First-principles data

When a NbC (100) [Fm-3m]/HoAs (100) [Fm-3m] stack is calculated with r2SCAN+rVV10, the work of separation is 1.11 J/m2, the minimum interfacial distance is 2.56 Å and the work function difference (NbC minus HoAs) is -0.32 eV. We ran r2SCAN+rVV10 on Fm-3m Cu(111) on P63/mmc Cr2AlC(0001) and found that its work of separation is 4.19 J/m2, its minimum interfacial distance is 2.36 Å and its work function difference (Cu minus Cr2AlC) is 0.265 eV. When Pnma GeS(100) on Pnnm FeSe2(001) is calculated with r2SCAN+rVV10, the work of separation is 0.45 J/m2, the minimum interfacial distance is 2.69 Å and the interface dipole barrier is -0.35 eV. We ran r2SCAN+rVV10 on Immm CsO(011) on P63/mmc BaAgSb(0001) and found that its work of separation is 0.59 J/m2, its minimum interfacial distance is 2.53 Å and its interface dipole barrier is -0.76 eV. We ran r2SCAN+rVV10 on an Al (111) [Fm-3m]/BaMg2Sb2 (0001) [P-3m1] stack (remark: this method failed a lab check: work of separation) and found that its work of separation is 0.878 J/m2. We ran r2SCAN+rVV10 on a MoTe2 (001) [P2_1/m]/CaGa2As2 (11-20) [R-3m] stack (remark: this method failed a lab check: work of separation) and found that its work of separation is 0.448 J/m2. We ran r2SCAN+rVV10 on a Ti (0001) [P6_3/mmc]/LaBi (100) [Fm-3m] stack and found that its work of separation is 2.09 J/m2, its minimum interfacial distance is 2.81 Å and its work function difference (Ti minus LaBi) is 0.88 eV. When Ag (001) bonded to MgGa2O4 (001) (spinel type) is calculated with r2SCAN+rVV10 (remark: this method failed a lab check: a work of adhesion's change between two substrates), the work of separation is 0.870 J/m2, the work of adhesion (capped at twice the metal surface energy) is 0.868 J/m2 and the θ_c is 109 degrees. When a Ni2Ge (001) [Pnma]/TaB2 (10-12) [P6/mmm] stack, lattice match 4 is calculated with r2SCAN+rVV10, the work of separation is 4.44 J/m2, the minimum interfacial distance is 1.94 Å and the work function difference (Ni2Ge minus TaB2) is 0.685 eV. When a Ru5Si3 (010) [Pbam]/Cu (111) [Fm-3m] stack, lattice match 2 is calculated with r2SCAN+rVV10, the work of separation is 3.39 J/m2, the minimum interfacial distance is 2.29 Å and the work function difference (Ru5Si3 minus Cu) is -0.399 eV. We ran r2SCAN+rVV10 on a BaNb4O6 (001) [P4/mmm]/Cu (110) [Fm-3m] stack, lattice match 3 and found that its work of separation is 1.49 J/m2, its minimum interfacial distance is 2.01 Å and its work function difference (BaNb4O6 minus Cu) is -1.22 eV. When P21 HfZrO4(001) [ferroelectric hafnia (100)] on I4/mmm OsAl2(001) is calculated with r2SCAN+rVV10, the work of separation is 2.44 J/m2, the minimum interfacial distance is 1.79 Å and the interface dipole barrier is 0.681 eV.